DFT results

At the HSE06+BSE level, cubic Cs$_2$KSbF$_6$ (Fm$\bar{3}$m) shows a binding energy of the lowest zero-momentum exciton of 1.644 eV, an optical gap (lowest bright exciton) of 3.837 eV, a threshold energy for strong absorption (10 per micrometer) of 3.655 eV, an optical reflectance for 589 nm light of 6.202 % and a refractive index at a wavelength of 589 nm of 1.663.